DFT results

According to r²SCAN with the coupling to phonons, rock-salt InP (Fm-3m) has an electronic heat capacity coefficient calculated with r2SCAN, after any correction for spin-orbit interaction of 5.54 mJ/(mol K²).
According to r²SCAN with the coupling to phonons, dizirconium silicide (I4/mcm) has an electronic heat capacity coefficient calculated with r2SCAN, after any correction for spin-orbit interaction of 3.77 mJ/(mol K²).
At the Eliashberg theory (on r²SCAN's linear response, with PBEsol's spin-orbit correction) level, Au2Sc (I4/mmm) shows an electronic heat capacity coefficient calculated with r2SCAN, after any correction for spin-orbit interaction of 2.82 mJ/(mol K²), a superconducting transition temperature from anisotropic Eliashberg theory in r2SCAN, including any correction for spin-orbit coupling of 0.0 K, an electron-phonon coupling strength from r²SCAN with any correction for spin-orbit interaction of 0.19, a r2SCAN-based isotropic Migdal–Eliashberg critical temperature corrected for spin-orbit interaction where applicable of 0.0 K, a product λ⟨ω²⟩ of EPC constant and mean square phonon frequency of 50.8 meV² and an Allen-Dynes logarithmic average frequency ωln (r2SCAN, any SOC correction included) of 11.3 meV.
According to Eliashberg theory (on r²SCAN's linear response, with PBEsol's spin-orbit correction), BiPd5As (P4/mmm) has an electronic heat capacity coefficient calculated with r2SCAN, after any correction for spin-orbit interaction of 21.67 mJ/(mol K²), a superconducting transition temperature from anisotropic Eliashberg theory in r2SCAN, including any correction for spin-orbit coupling of 2.6 K, an electron-phonon coupling constant λ of 0.69, a r2SCAN-based isotropic Migdal–Eliashberg critical temperature corrected for spin-orbit interaction where applicable of 2.2 K, a clean-limit λL (r2SCAN, SOC-corrected where applicable) of 63 nm and an intrinsic coherence length ξ0 (r²SCAN, SOC-corrected where applicable) of 134 nm.
According to r²SCAN with the coupling to phonons, Ca3B7C13 (Pmm2) (spin-orbit: if heavy) has an electronic heat capacity coefficient calculated with r2SCAN, after any correction for spin-orbit interaction of 18.59 mJ/(mol K²).
At the r²SCAN with the coupling to phonons level, Al3Zr2 (Fdd2) shows an electronic heat capacity coefficient calculated with r2SCAN, after any correction for spin-orbit interaction of 7.61 mJ/(mol K²).
At the r²SCAN with the coupling to phonons level, VTiN (P4/nmm) shows an electronic heat capacity coefficient calculated with r2SCAN, after any correction for spin-orbit interaction of 4.10 mJ/(mol K²).
According to r²SCAN with the coupling to phonons, MgN2 (R-3m) (spin-orbit: if heavy) has an electronic heat capacity coefficient calculated with r2SCAN, after any correction for spin-orbit interaction of 3.39 mJ/(mol K²).
According to r²SCAN with the coupling to phonons, Be3Ni (Immm) (spin-orbit: if heavy) has an electronic heat capacity coefficient calculated with r2SCAN, after any correction for spin-orbit interaction of 2.64 mJ/(mol K²).
At the r²SCAN with the coupling to phonons level, NbSi (Cmcm) shows an electronic heat capacity coefficient calculated with r2SCAN, after any correction for spin-orbit interaction of 4.49 mJ/(mol K²).
At the Eliashberg theory (on r²SCAN's linear response, with PBEsol's spin-orbit correction) level, TaHfB2 (Amm2) shows an electronic heat capacity coefficient calculated with r2SCAN, after any correction for spin-orbit interaction of 3.75 mJ/(mol K²), a superconducting transition temperature from anisotropic Eliashberg theory in r2SCAN, including any correction for spin-orbit coupling of 0.0 K, an electron-phonon coupling constant λ of 0.32, a r2SCAN-based isotropic Migdal–Eliashberg critical temperature corrected for spin-orbit interaction where applicable of 0.0 K, an electron–phonon coupling constant times mean square phonon energy (r2SCAN, including any spin–orbit correction) of 649 meV² and a logarithmic average phonon frequency ω_log of 30.7 meV.